When CeHBrCl (P63mc) is calculated with r2SCAN+rVV10, the ΔE to next VB (same spin) is 0.00 eV.

We ran r2SCAN+U on Ti3Y3O8Se2 (P21/m) and found that its ΔE to next VB (same spin) is 0.65 eV.

When Mn4P6ON12 (I-43m) is calculated with r²SCAN, the ΔE to next VB (same spin) is 0.06 eV.

When NpAg2Na2Te4 (C2/m) is calculated with r2SCAN+rVV10, the ΔE to next VB (same spin) is 0.39 eV.

When TiNa3F6 (P21/c) is calculated with r2SCAN+U, the ΔE to next VB (same spin) is 0.00 eV.

We ran r2SCAN+U on U2CoO6 (P321) and found that its ΔE to next VB (same spin) is 0.00 eV and its ΔE to VB top of opposite spin is 0.11 eV.

When MnBi2GeS6 (R3) is calculated with r²SCAN, the ΔE to next VB (same spin) is 0.09 eV.

We ran r2SCAN+U+rVV10 on Co2CdKCl8 (P-1) and found that its ΔE to next VB (same spin) is 0.10 eV.